Calculated properties

| compound | symmetry | method | remark | result |
|---|---|---|---|---|
| 3R-copper aluminum dioxide | - | LDA | - | cell volume (hexagonal axes, 12 atoms) 116.2 Å³ |
| CMoN2Nb3 | I4mm | PET-OMat-S (machine-learned potential) | - | cell volume (Z = 2) 170.3 Å³; volume per atom 12.17 Å³ |
| B4GeTiV2 | P-6m2 | r2SCAN | - | cell volume 77.76 Å³; number of atoms in the cell 8 |
| S4TeZn5 | P3m1 | r2SCAN | - | cell volume (20 atoms) 425.4 Å³ |
| LiO7Sb2V | P-1 | r²SCAN+U | - | cell volume 249.9 Å³; number of formula units Z 2 |
| MnN2Rb | Fd-3m | PBE | - | cell volume 518.4 Å³; number of formula units Z 8 |
| B19 IrMo | Pmma | vdW-DF2 | - | cell volume (4 atoms) 64.46 Å³ |
| AgGa3Sr2 | Pmm2 | optB88-vdW | doubtful: it relaxed to a cell whose proportions differ from the given one's by over 8% | cell volume (Z = 1) 157.3 Å³; volume per atom 26.22 Å³ |
| CdI2-type vanadous chloride | P-3m1 | r2SCAN | - | cell volume (Z = 1) 67.35 Å³ |
| Cu6MgZn5 | C2/m | r2SCAN | - | cell volume 307.2 Å³; number of atoms in the cell 24; volume per atom 12.80 Å³ |
| Al2At2SeTe | P-1 | HSE06+D3(BJ) | - | cell volume 393.9 Å³; number of formula units Z 2 |
| CaFeSn3 | I4mm | MACE-MPA-0 (machine-learned potential) | - | cell volume 247.1 Å³; number of atoms in the cell 10; volume per atom 24.71 Å³ |
| Fr3HF2 | P-3m1 | r2SCAN | - | cell volume 184.3 Å³; number of atoms in the cell 6; volume per atom 30.71 Å³ |
| B2AsSb | R3m | PET-OMAD-S (machine-learned potential) | - | cell volume (hexagonal axes, 12 atoms) 188.5 Å³ |
| PtPd2 | Fmmm | SevenNet-l3i5 (machine-learned potential) | - | cell volume 185.8 Å³; number of formula units Z 4; volume per atom 15.48 Å³ |
| FeIr2Ni | P4/mmm | r2SCAN | - | cell volume (4 atoms) 51.32 Å³ |
| AgCuF5 | Cmcm | r²SCAN+rVV10 | - | cell volume 405.2 Å³; number of atoms in the cell 28; volume per atom 14.47 Å³ |
| F6LaSc | P-3m1 | SevenNet-l3i5+D3(BJ) (machine-learned potential) | - | cell volume 118.6 Å³; number of atoms in the cell 8 |
| Rb3WO3F3 | R3 | CHGNet 0.3.0 (machine-learned potential) | - | cell volume (hexagonal axes) 604.0 Å³; number of atoms in the cell 30 |
| Br6GeLi2Zn | P1 | r²SCAN+rVV10 | - | cell volume (10 atoms) 266.6 Å³; volume per atom 26.66 Å³ |
| Al4TiO8 | C2/m | r²SCANh | - | cell volume (26 atoms) 262.3 Å³ |
| CaF6He2Ti | Fm-3m | r2SCAN | - | cell volume 561.8 Å³; number of formula units Z 4 |
| MgNaP | P4/nmm | r²SCAN+D4 | - | cell volume (Z = 2) 125.5 Å³ |
| AlCu2Pt | P4/mmm | r2SCAN | - | cell volume (Z = 1) 51.92 Å³ |
| AgGaSrZn | Cm | r2SCAN | - | cell volume 189.9 Å³; number of atoms in the cell 8; volume per atom 23.73 Å³ |
| aluminium monosulfide (AlS) | P6_3/mmc | PET-OMAD-S+D3(BJ) (machine-learned potential) | - | cell volume (Z = 4) 162.2 Å³ |
| fcc elemental iron | - | PBE | not the ground state | cell volume (4 atoms) 42.17 Å³ |
| Al2B | P63/mmc | rev-vdW-DF2 | - | cell volume (6 atoms) 93.18 Å³ |
| AlO6Ta2 | P4_2/mnm | r2SCAN | - | cell volume (Z = 2) 192.6 Å³ |
| CaAuP | P63/mmc | r²SCAN+rVV10 | - | cell volume (6 atoms) 122.9 Å³ |
| Co2Pt2Zr | I4/mmm | PBEsol | - | cell volume 153.4 Å³; number of formula units Z 2 |
| Bi5SY6 | C2/m | PBEsol | - | cell volume (24 atoms) 686.4 Å³ |